Calculated properties

Within HSE06, cubic Ca<sub>2</sub>ZnPb (space group Fm-3m) is found to have a computed SOC-corrected band gap of 0.00 eV.
orthorhombic Sc<sub>5</sub>Sb<sub>2</sub>Te<sub>2</sub> (space group Cmce) was studied in r2SCAN, where its computed SOC-corrected band gap equals 0.00 eV.
tetragonal Th<sub>2</sub>AlH<sub>4</sub> (space group I4/mcm) was studied in r2SCAN, where its computed SOC-corrected band gap equals 0.00 eV.
Within r2SCAN, tetragonal HfPd<sub>2</sub>Si<sub>2</sub> (space group I4/mmm) is found to have a computed SOC-corrected band gap of 0.00 eV.
tetragonal VFeAu (space group I4mm) was studied in r2SCAN, where its computed SOC-corrected band gap equals 0.00 eV.
Within r2SCAN, rhombohedral ScHfN<sub>2</sub> (space group R-3m) is found to have a computed SOC-corrected band gap of 0.00 eV.
Within r2SCAN, tetragonal Pd<sub>6</sub>PtZn<sub>2</sub> (space group P4<sub>2</sub>/mnm) is found to have a computed SOC-corrected band gap of 0.00 eV.
triclinic Mg<sub>5</sub>Cd<sub>3</sub>GaSe<sub>9</sub> (space group P1) was studied in HSEsol, where its computed SOC-corrected band gap equals 1.03 eV, its volumetric mass density equals 4.31 g/cc and its formation energy with respect to competing phases equals 73 meV per atom.
Within r2SCAN, tetragonal Ca<sub>4</sub>SnP (space group P4/mmm) is found to have a computed SOC-corrected band gap of 0.00 eV.
tetragonal SrPd<sub>2</sub>SbAs (space group I4/mmm) was studied in HSE06, where its computed SOC-corrected band gap equals 0.00 eV.
Within r²SCAN+rVV10, hexagonal ZrTe<sub>2</sub> (space group P6<sub>3</sub>mc) is found to have a computed SOC-corrected band gap of 0.00 eV.
monoclinic Na<sub>2</sub>CePaSe<sub>4</sub> (space group P2/m) was studied in r²SCAN+rVV10, where its computed SOC-corrected band gap equals 0.00 eV.
A substitutionally disordered alloy of Sr<sub>3</sub>V<sub>1.5</sub>P<sub>0.5</sub>O<sub>8</sub> (space group R-3m) was studied in HSE06, where its computed SOC-corrected band gap equals 5.32 eV, its computed minimum direct band gap equals 5.55 eV and its computed band gap bowing parameter equals 4.60 eV.
Within r2SCAN, cubic La<sub>12</sub>Ni<sub>6</sub>Sb (space group Im-3) is found to have a computed SOC-corrected band gap of 0.00 eV.
rhombohedral Li<sub>4</sub>Ho<sub>3</sub>SbSe<sub>8</sub> (space group R-3m) was studied in r2SCAN (remark: 4f levels left out), where its computed SOC-corrected band gap equals 1.85 eV.
Within r²SCAN+rVV10, LiBaPaTe3 (space group P21/m) is found to have a computed SOC-corrected band gap of 0.00 eV.
Within HSE06, hexagonal SrCuBi (space group P-6m2) is found to have a computed SOC-corrected band gap of 0.00 eV.
A substitutionally disordered alloy of CuSc<sub>0.633</sub>Al<sub>0.367</sub>O<sub>2</sub> (space group R-3m) was studied in HSE06, where its computed SOC-corrected band gap equals 3.53 eV, its computed minimum direct band gap equals 3.65 eV and its computed band gap bowing parameter equals 0.80 eV.
rhombohedral Hf<sub>5</sub>P<sub>2</sub>Te<sub>4</sub> (space group R-3m) was studied in r²SCAN+rVV10, where its computed SOC-corrected band gap equals 0.00 eV.
Within r²SCAN+rVV10, Ba2InTeS5 (space group Cmc21) is found to have a computed SOC-corrected band gap of 0.00 eV.
tetragonal ordered Hf<sub>3</sub>In<sub>0.8</sub>Al<sub>0.2</sub> (space group P4/mmm) was studied in r2SCAN, where its computed SOC-corrected band gap equals 0.00 eV.
cubic AgInGaBi (space group F-43m) was studied in r2SCAN, where its computed SOC-corrected band gap equals 0.00 eV.
Within r2SCAN, La2Pt6CuB (space group #166) is found to have a computed SOC-corrected band gap of 0.00 eV.
Within HSE06+D3, trigonal Ga<sub>15</sub>SbS<sub>16</sub> (space group P3m1) is found to have a computed SOC-corrected band gap of 0.00 eV, a volumetric mass density of 4.07 g/cc and a formation energy with respect to competing phases of 103 meV per atom.